Within DFT (r2SCAN), Sc3Pd4Ge2Si2 (space group Immm, no. 71) is found to have a formation energy per atom of -0.94 eV atom⁻¹.
Within SCAN, Ca2MgNP (space group P4/mmm, no. 123) is found to have a formation energy per atom of -1.11 eV atom⁻¹.
BiSbSe4 (space group P-1, no. 2) was studied in PET-OMAD-S+D3(BJ) (machine-learned potential), where its formation energy per atom equals -0.22 eV atom⁻¹.
Within r2SCAN+rVV10, CON6 (space group Pnma, no. 62) is found to have a formation energy per atom of 0.31 eV atom⁻¹.